First-principles data

Compound, Symmetry, Functional, Result
BaGeN2, #129, SevenNet-0 (machine-learned potential), unit cell volume 125.9 Å³; number of atoms in the cell 8; volume per atom 15.74 Å³
Zr2CTe, #160, r²SCAN, "volume of the conventional unit cell (hexagonal axes, 12 atoms) 218.4 Å³"
Zr2NiSn, #11, GGA-PBEsol, conventional cell volume 155.9 Å³; number of formula units Z 2
PbSr4O5, #12, r²SCAN, unit cell volume 346.9 Å³; number of formula units Z 2; volume per atom 17.34 Å³
Pt5Ag4, #87, SevenNet-l3i5 (machine-learned potential), cell volume 297.8 Å³; number of atoms in the cell 18
WMo7N8, P3m1, WC, volume of the unit cell 159.8 Å³; number of formula units Z 1
WNi2, Cmcm, r²SCAN, unit-cell volume (12 atoms) 145.1 Å³
calcium oxide (CaO), -, GGA-PBE, unit-cell volume 112.8 Å³; number of atoms in the cell 8; volume per atom 14.10 Å³
Li2ThGeSeS3, #6, HSE, unit cell volume 177.2 Å³; number of formula units Z 1; volume per atom 22.14 Å³
Ba4Zn2N2AsP, Pm, r²SCAN, unit cell volume 256.2 Å³; number of formula units Z 1
titanium carbide (TiC), #194, GGA-PBEsol, cell volume V (Z = 2) 41.99 Å³; volume per atom 10.50 Å³
La2MgGeO6, #148, r2SCAN+U, unit cell volume (hexagonal axes) 351.9 Å³; number of formula units Z 3